DFT (r2SCAN) gives LiBaF3 (Pm-3m) a Bader partial charge averaged over Li sites of 0.91 e, a Bader partial charge averaged over Ba sites of 1.71 e and a Bader partial charge averaged over F sites of -0.87 e. DFT (r2SCAN) predicts that hexagonal V$_4$SiC$_2$S (P-6m2) has a Bader partial charge averaged over V sites of 1.35 e, a Bader partial charge averaged over Si sites of -0.77 e, a Bader partial charge averaged over C sites of -1.74 e and a Bader partial charge averaged over S sites of -1.15 e. r²SCAN+rVV10 gives tetragonal Au$_2$AgSiTe$_4$ (I-42m) a Bader partial charge averaged over Ag sites of 0.14 e, a Bader partial charge averaged over Au sites of -0.25 e, a Bader partial charge averaged over Si sites of 0.76 e and a Bader partial charge averaged over Te sites of -0.10 e. DFT (r2SCAN) predicts that BaAu6Sn2 (P4/mmm) has a Bader partial charge averaged over Ba sites of 1.35 e, a Bader partial charge averaged over Au sites of -0.33 e and a Bader partial charge averaged over Sn sites of 0.31 e. r²SCAN+rVV10 predicts that tetragonal MnSn$_4$Se$_5$ (manganese tin selenide) (I4) has a Bader partial charge averaged over Mn sites of 1.15 e, a Bader partial charge averaged over Sn sites of 0.92 e and a Bader partial charge averaged over Se sites of -0.97 e. DFT (r2SCAN) gives tetragonal Mg-Zr-Ga compound Mg$_2$ZrGa (P4/mmm) a Bader partial charge averaged over Zr sites of 0.07 e and a Bader partial charge averaged over Ga sites of -2.23 e. r²SCAN+rVV10 gives Y2NICl2 (C2/m) a Bader partial charge averaged over Y sites of 2.04 e, a Bader partial charge averaged over N sites of -1.86 e, a Bader partial charge averaged over I sites of -0.68 e and a Bader partial charge averaged over Cl sites of -0.77 e. r²SCAN+rVV10 predicts that tetragonal CsRb$_2$CuO$_2$ (cesium rubidium copper oxide) (I4/mmm) has a Bader partial charge averaged over Cs sites of 0.76 e, a Bader partial charge averaged over Rb sites of 0.79 e, a Bader partial charge averaged over Cu sites of 0.34 e and a Bader partial charge averaged over O sites of -1.33 e. DFT (r2SCAN) gives monoclinic Mg-Ag-Ga compound Mg$_2$Ag$_3$Ga$_8$ (C2/m) a Bader partial charge averaged over Mg sites of 1.53 e, a Bader partial charge averaged over Ag sites of -0.27 e and a Bader partial charge averaged over Ga sites of -0.28 e. DFT (r2SCAN) predicts that Zr2Ti2In (I4/mmm) has a Bader partial charge averaged over Zr sites of 0.29 e and a Bader partial charge averaged over In sites of -0.82 e. r²SCAN+rVV10 predicts that trigonal NaAgCeCl$_6$ (sodium silver cerium chloride) (P-31c) has a Bader partial charge averaged over Na sites of 0.89 e, a Bader partial charge averaged over Ag sites of 0.66 e, a Bader partial charge averaged over Ce sites of 2.22 e and a Bader partial charge averaged over Cl sites of -0.63 e. DFT (r2SCAN) predicts that monoclinic Mg-Pd-In compound MgPd$_2$In$_6$ (C2/m) has a Bader partial charge averaged over Mg sites of 1.58 e, a Bader partial charge averaged over Pd sites of -1.17 e and a Bader partial charge averaged over In sites of 0.13 e.